Computed values

| Formula | Symmetry | Case | Method | Remark | Result |
|---|---|---|---|---|---|
| In4SnBi4 | I4/m, no. 87 | - | r²SCAN+rVV10 | - | density of states at the Fermi level 0.56 per eV per atom |
| Pd5CuZn4 | P4/mmm | - | r²SCAN | - | ε″ (interband, 0.5 eV) 32; ε″ (interband, 0.75 eV) 28; ε″ (interband, 1 eV) 21; ε″ (interband, 1.25 eV) 19; ε″ (interband, 1.5 eV) 16; ε″ (interband, 2 eV) 12 |
| CuZnP4O12 | C2/c, no. 15 | - | r²SCAN+U | - | Bader partial charge averaged over Cu sites 1.40 e; Bader partial charge averaged over Zn sites 1.51 e; Bader partial charge averaged over P sites 3.89 e; Bader partial charge averaged over O sites -1.54 e |
| Ba2MnO3F | P4/nmm, no. 129 | - | r²SCAN+U | may be too low, without LO-TO splitting | maximum phonon frequency 502 1/cm |
| HfTi2Pd4Sb4 | I-42m, no. 121 | - | GW (G0W0 from r²SCAN) | - | calculated lowest direct bandgap 1.14 eV; Z_VBM 0.71; Z(CBM) 0.69; calculated direct gap Eg,dir with spin-orbit coupling included 1.11 eV |
| ordered In0.25Ga0.75As | P-43m, no. 215 | p-type carriers | r²SCAN + spin-orbit coupling | The undoped crystal's own electrons and holes change the coefficient by 10 μV/K or more up to 10¹⁸ per cm³ at 600 K and up to 10¹⁹ at 900 K, and the second set's often at heavier doping and lower temperature too. Those values hang on the gap, and on giving electrons and holes the same relaxation time. r2SCAN usually makes a gap too narrow. HSE06 gives these bands a gap of 0.89 eV | largest ratio of power factor to scattering time at room temperature 8.3 ×10¹⁰ W/(m K² s); largest ratio of power factor to scattering time at 600 K 30 ×10¹⁰ W/(m K² s); largest ratio of power factor to scattering time at 900 K 61 ×10¹⁰ W/(m K² s) |
| YScO3 | R-3 | - | r²SCAN | - | E_f -3.81 eV atom⁻¹ |
| Rb2Pd2US4 | C2/m, no. 12 | - | HSE06 | - | calculated band gap Eg 0.08 eV |
| Ag2In2GeS6 | Cc, no. 9 | - | AMSET without the carriers' screening of phonons (r²SCAN's bands fitted to HSE06's, with spin-orbit coupling) | - | n-type carrier mobility at 600 K computed with AMSET 38 cm2/V·s; peak n-type thermoelectric power factor S²σ at 600 K from AMSET 3.2 μW/(cm K²); thermoelectric power from AMSET for 10¹⁹ electrons/cm³ at 600 K -223 μV K⁻¹; maximum n-type thermoelectric figure of merit at 600 K for an assumed κL 0.16; AMSET electron mobility along the second-best axis at 600 K 37 cm2/V·s; Fröhlich scattering rate for electrons in the pristine material at 600 K 165.3 per ps |
| PrMg12 | I4/mmm, no. 139 | - | r²SCAN | - | elastic tensor component C11 94.2 GPa; elastic tensor component C12 8.4 GPa; elastic tensor component C13 21.5 GPa; elastic tensor component C33 74.5 GPa; elastic tensor component C44 31.9 GPa; elastic tensor component C66 25.8 GPa |
| Mg2HgTe3 | Cc | - | r²SCAN+rVV10 | - | shear modulus 13 GPa; E 35 GPa |
| CsHgAsS3 | P21/c, no. 14 | at 300 K | r²SCAN+rVV10 | - | median free path of the heat carriers 19 nm; median group velocity vg of the heat carriers 1.3 km s⁻¹; thermal-conductivity-weighted median phonon lifetime 11 ps |